Computed values

According to PBEsol, VYO<sub>4</sub> [I4<sub>1</sub>/amd, No. 141] has a coefficient of linear expansion at room temperature averaged over the three principal axes of 3.819 ppm/K, a Grüneisen parameter at room temperature of 0.665, a constant-pressure heat capacity (Cp) at room temperature of 111.78 J/(mol K) and an entropy at 298.15 K of 115.50 J/(mol K). When it is measured, the linear thermal expansion coefficient is 7.3 10⁻⁶/K and the heat capacity is 115 J/(mol K) (zircon, 298 K). According to r2SCAN, quasi-harmonic to first order, at constant pressure, with the electrons' part, if any, LiTi2N3 [Cmcm] has a heat capacity at constant pressure at room temperature (r2SCAN) of 106.8 J/(mol K). According to r²SCAN, SrPd2GeSi [I4mm] has an energy above hull (E<sub>hull</sub>) of 4 meV atom⁻¹, a cohesive energy of the solid of 4.46 eV atom⁻¹, a total density of states (TDOS) at E<sub>F</sub> of 0.54 per eV per atom, a bare electronic specific heat coefficient γ of 6.35 mJ/(mol K²) and a density of 6.95 g/cm^3. At the r2SCAN, harmonic level, Ag<sub>2</sub>Li<sub>3</sub>F<sub>4</sub> [R-3m, No. 166] shows a ratio of the frequencies just above and just below the lowest phonon gap in r2SCAN (1 for a gapless spectrum) of 1, a zero-point energy (r2SCAN) of 48.0 meV atom⁻¹ and a phonon entropy at 298 K calculated with r2SCAN of 222.3 J/(mol K). According to r²SCAN, Pd3Pt3Ge2 [Pmmm] has an energy above hull (E<sub>hull</sub>) of 88 meV atom⁻¹, a cohesive energy of the solid of 4.94 eV atom⁻¹, a total density of states (TDOS) at E<sub>F</sub> of 0.31 per eV per atom, a bare electronic specific heat coefficient γ of 5.76 mJ/(mol K²), a density of 14.56 g/cm^3 and a DFT+SOC formation energy of -0.283 eV atom⁻¹. At the r²SCAN level, Pt<sub>3</sub>RhGe<sub>2</sub> [Pmc2<sub>1</sub>, No. 26] shows an energy above hull (E<sub>hull</sub>) of 69 meV atom⁻¹, a cohesive energy of the solid of 5.44 eV atom⁻¹, a total density of states (TDOS) at E<sub>F</sub> of 0.25 per eV per atom, a bare electronic specific heat coefficient γ of 3.48 mJ/(mol K²), a density of 15.27 g/cm^3 and a DFT+SOC formation energy of -0.362 eV atom⁻¹. At the r²SCAN level, Ag2O(SO4) [C2/m] shows a vibrational entropy S<sub>vib</sub> at T = 50 K of 29.6 J/(mol K), a vibrational entropy S<sub>vib</sub> at T = 100 K of 72.8 J/(mol K), a vibrational entropy S<sub>vib</sub> at T = 200 K of 140.8 J/(mol K), a vibrational entropy S<sub>vib</sub> at T = 298 K of 193.6 J/(mol K), a vibrational entropy S<sub>vib</sub> at T = 600 K of 308.0 J/(mol K) and a vibrational entropy S<sub>vib</sub> at T = 1000 K of 402.4 J/(mol K). At the r2SCAN+U+rVV10 level, MnCuBr<sub>5</sub> [C2/c, No. 15] shows an energy above hull (E<sub>hull</sub>) of 90 meV atom⁻¹, a total density of states (TDOS) at E<sub>F</sub> of 0.33 per eV per atom, a bare electronic specific heat coefficient γ of 5.39 mJ/(mol K²) and a density of 4.57 g/cm^3. According to r2SCAN+U, Mn<sub>2</sub>O<sub>3</sub>F [C2, No. 5] has an energy above hull (E<sub>hull</sub>) of 44 meV atom⁻¹, a total density of states (TDOS) at E<sub>F</sub> of 0.17 per eV per atom, a bare electronic specific heat coefficient γ of 2.40 mJ/(mol K²) and a density of 4.87 g/cm^3. According to r2SCAN+rVV10, Cu3Pt3Te8 [R-3m] has an energy above hull (E<sub>hull</sub>) of 66 meV atom⁻¹, a cohesive energy of the solid of 3.86 eV atom⁻¹, a total density of states (TDOS) at E<sub>F</sub> of 0.53 per eV per atom, a bare electronic specific heat coefficient γ of 17.4 mJ/(mol K²), a density of 8.73 g/cm^3 and a DFT+SOC formation energy of -0.219 eV atom⁻¹. At the r²SCAN level, Al<sub>2</sub>MgO<sub>4</sub> [P3m1, No. 156] shows a heat capacity C<sub>v</sub> at 50 K of 3.5 J/(mol K), a heat capacity C<sub>v</sub> at 100 K of 22.4 J/(mol K), a heat capacity C<sub>v</sub> at 200 K of 77.7 J/(mol K), a heat capacity C<sub>v</sub> at 298 K of 114.8 J/(mol K), a heat capacity C<sub>v</sub> at 600 K of 155.4 J/(mol K) and a heat capacity C<sub>v</sub> at 1000 K of 167.3 J/(mol K). As measured, Al2MgO4 (spinel, Fd-3m) has a heat capacity of 27.71 cal/(mol K) (300 K). At the r²SCAN level, Hf6VSb2 [P-62m] shows an energy above hull (E<sub>hull</sub>) of 17 meV atom⁻¹, a cohesive energy of the solid of 5.70 eV atom⁻¹, a total density of states (TDOS) at E<sub>F</sub> of 0.57 per eV per atom, a bare electronic specific heat coefficient γ of 11.97 mJ/(mol K²), a density of 11.92 g/cm^3 and a DFT+SOC formation energy of -0.376 eV atom⁻¹. At the PBEsol+DMFT level, a (110)-oriented Mn<sub>2</sub>NbZr surface [Fm-3m, No. 225] (thickness t = 4.4 Å) shows a Sommerfeld constant of 71.04 mJ/(mol K²). According to r2SCAN+U, CaNi<sub>3</sub>C<sub>4</sub>O<sub>12</sub> [R32, No. 155] has a vibrational entropy S<sub>vib</sub> at T = 50 K of 16 J/(mol K), a vibrational entropy S<sub>vib</sub> at T = 100 K of 72 J/(mol K), a vibrational entropy S<sub>vib</sub> at T = 200 K of 202 J/(mol K), a vibrational entropy S<sub>vib</sub> at T = 298 K of 312 J/(mol K), a vibrational entropy S<sub>vib</sub> at T = 600 K of 564 J/(mol K) and a vibrational entropy S<sub>vib</sub> at T = 1000 K of 788 J/(mol K). According to r2SCAN+rVV10, Ba<sub>6</sub>Te<sub>3</sub>SeI<sub>2</sub> [C2/m, No. 12] has an energy above hull (E<sub>hull</sub>) of 11 meV atom⁻¹, a cohesive energy of the solid of 4.21 eV atom⁻¹, a total density of states (TDOS) at E<sub>F</sub> of 0.35 per eV per atom, a bare electronic specific heat coefficient γ of 10.0 mJ/(mol K²), a density of 5.17 g/cm^3 and a DFT+SOC formation energy of -1.994 eV atom⁻¹. According to PBEsol+DMFT, Pt<sub>2</sub>VS<sub>6</sub> [C2/m, No. 12] has a Sommerfeld constant of 37.260 mJ/(mol K²).